Computed values

| Crystal | Space group | System | Method | Remark | Result |
|---|---|---|---|---|---|
| La3Ru3Ga | Cmcm | - | DFT (r2SCAN) | - | per-atom electron population of the occupied Ga(4s) states 1.1; barycentre of the filled part of the Ga 4s band referenced to the Fermi energy -6.84 eV; per-atom electron population of the occupied Ga(4p) states 2.0; barycentre of the filled part of the Ga 4p band referenced to the Fermi energy -2.60 eV |
| VPt2Sb3 | Imm2 | - | r2SCAN+rVV10 | - | net magnetic moment μ 0.0 μB per atom |
| MnHCl3 | P-1 | - | r2SCAN+U+rVV10 | - | E_above_hull 26 meV per atom; mass density 2.60 g/cm3 |
| Ru7IrO16 | Immm | at 600 K | DFT (r2SCAN) | - | a-axis phonon thermal conductivity κph 19 W m⁻¹ K⁻¹; LTC along the b-axis 20 W m⁻¹ K⁻¹; LTC along the c-axis 24 W m⁻¹ K⁻¹ |
| MoSmO4Br | P-1, no. 2 | - | DFT (r2SCAN) | - | per-atom electron population of the occupied Sm(5d) states 1.2; normalized first moment of the occupied Sm 5d projected density of states about the VBM -3.78 eV; per-atom electron population of the occupied Mo(4d) states 3.4; normalized first moment of the occupied Mo 4d projected density of states about the VBM -5.35 eV; per-atom electron population of the occupied O(2p) states 4.7; normalized first moment of the occupied O 2p projected density of states about the VBM -3.68 eV |
| InSrAsO | P6_3mc, no. 186 | hole transport | r2SCAN with spin–orbit coupling | - | thermopower at 300 K for a doping level of 1e+18 cm⁻³ 401 uV/K; thermopower at 300 K for a doping level of 1e+19 cm⁻³ 215 uV/K; thermopower at 300 K for a doping level of 1e+20 cm⁻³ 90 uV/K; thermopower at 300 K for a doping level of 1e+21 cm⁻³ 42 uV/K |
| OsSrF6 | P-1, no. 2 | - | DFT (r2SCAN) | - | largest sphere-integrated spin magnetisation 0.99 μ_B |
| Pd2ZnAl3 | P4/mmm | - | DFT (r2SCAN) | - | ρλ product along the least favorable axis 27.6 ×10⁻¹⁶ Ω m² |
| SrSnS3 | Cmcm | at 300 K | DFT (r2SCAN) | - | a-axis phonon thermal conductivity κph 5.2 W m⁻¹ K⁻¹; LTC along the b-axis 2.5 W m⁻¹ K⁻¹; LTC along the c-axis 3.8 W m⁻¹ K⁻¹ |
| Ga8ZnPt6 | R-3, no. 148 | - | DFT (r2SCAN) | - | Fermi-level DOS projected onto Pt 5d orbitals (per eV per Pt atom) 0.15; Fermi-level DOS projected onto Zn 3d orbitals (per eV per Zn atom) 0.010; Fermi-level DOS projected onto Ga 4s orbitals (per eV per Ga atom) 0.052; Fermi-level DOS projected onto Ga 4p orbitals (per eV per Ga atom) 0.18 |
| ZrS2 | R-3m | holes | r2SCAN with spin–orbit coupling | The undoped crystal's own electrons and holes change the coefficient by 10 μV/K or more up to 10¹⁸ per cm³ at 900 K, and the second set's often at heavier doping and lower temperature too. Those values hang on the gap, and on giving electrons and holes the same relaxation time. r2SCAN usually makes a gap too narrow. HSE06 gives these bands a gap of 1.62 eV | thermopower at 600 K for a doping level of 1e+18 cm⁻³ 660 uV/K; thermopower at 600 K for a doping level of 1e+19 cm⁻³ 462 uV/K; thermopower at 600 K for a doping level of 1e+20 cm⁻³ 265 uV/K; thermopower at 600 K for a doping level of 1e+21 cm⁻³ 97 uV/K |
| AlV6Sb | Pm-3, no. 200 | - | DFT (r2SCAN) | - | electric field gradient Vzz at V -3.11 ×10²¹ V/m²; EFG asymmetry (V) 0.03; V NQCC (absolute value) 3.91 MHz; highest nuclear quadrupole resonance frequency of vanadium 0.839 MHz; electric field gradient Vzz at Al 0.00 ×10²¹ V/m²; electric field gradient Vzz at Sb 0.00 ×10²¹ V/m² |
| Rb3B12H12At | R-3m, no. 166 | - | DFT (r2SCAN) | - | electron effective mass m* 0.41 m0 |
| NbYBa2O6 | Fm-3m, no. 225 | - | r2SCAN shifted to the HSE06 gap | - | long-wavelength refractive index 2.05; high-frequency dielectric constant 4.21; index of refraction n for 589 nm light 2.10; constringence 31; lowest photon energy with direct absorption coefficient α_dir ≥ 1 μm⁻¹ 4.77 eV; theoretical optical absorption onset relative to Eg 0.26 eV |
| CdZnSn2Sb4 | I-4 | - | r2SCAN+rVV10 | - | vibrational contribution to the free energy at 50 K 21 meV per atom; vibrational contribution to the free energy at 100 K 14 meV per atom; vibrational contribution to the free energy at 200 K -14 meV per atom; vibrational contribution to the free energy at 298 K -53 meV per atom; vibrational contribution to the free energy at 600 K -217 meV per atom; vibrational contribution to the free energy at 1000 K -495 meV per atom |
| Rb2TeO2F4 | I4/m, no. 87 | - | MS-PBEl | - | electron effective mass m* 1.11 m0 |
| A-type La2O3 | - | Hf_La-Hf_La associate | DFT (r2SCAN) | - | pairing energy for Hf_La[+1] + Hf_La[+1] ⇌ (Hf_La-Hf_La)[+2] (positive if bound) 0.29 eV |
| IrSbS0.75Te0.25 | P213 | random alloy | hybrid DFT (HSE06) | - | energy gap Eg from the VBM to the CB valley at k ≈ (0.2, 0.2, 0) 1.92 eV; energy gap Eg from the VBM to the CB valley at k ≈ (0.48, 0.48, 0.48) 1.99 eV; energy gap Eg from the VBM to the CB valley at k ≈ (0.2, 0, 0) 2.00 eV |
| ReK3Cl2F6 | C2/m, no. 12 | - | DFT (r2SCAN) | - | shortest Re–F distance 1.88 angstrom; shortest K–F distance 2.92 angstrom; shortest K–Cl distance 3.09 angstrom |
| TiTa2Ir3 | Cmmm | - | DFT (r2SCAN) | - | per-atom electron population of the occupied Ti(3d) states 2.8; barycentre of the filled part of the Ti 3d band referenced to the Fermi energy -2.73 eV; per-atom electron population of the occupied Ta(5d) states 3.9; barycentre of the filled part of the Ta 5d band referenced to the Fermi energy -3.11 eV; per-atom electron population of the occupied Ir(5d) states 7.9; barycentre of the filled part of the Ir 5d band referenced to the Fermi energy -3.59 eV |
| Cr2Nb | Fd-3m, no. 227 | lattice parameters set to VCr2 values | DFT (r2SCAN) | - | minimum optical phonon frequency ω_min at the Γ point (imaginary modes negative) 230.5 cm-1 |
| LaMnCuGe2 | I-4m2 | (116) surface | DFT (r2SCAN) | - | E_vac − EF 3.6 eV |
| Pd3Se2 | R32, no. 155 | - | DFT (r2SCAN) | - | dimensionless electron–phonon coupling (EPC) strength λ 0.25; percentage of the electron-phonon coupling constant λ from the three lowest branches 28 %; superconducting critical temperature Tc 0.00 K; superconducting Tc from anisotropic theory 0.00 K; renormalized Sommerfeld coefficient γ0(1 + λep) 5.4 mJ/(K² mol of formula units); total density of states at EF (spin up + spin down) 0.37 per eV per atom |
| EuSbO2Br | Cmcm, no. 63 | - | DFT (r2SCAN) | - | E_above_hull 0.0 meV per atom; cohesive energy 4.51 eV atom⁻¹; mass density 6.51 g/cm3; E_form (SOC) -2.147 eV atom⁻¹ |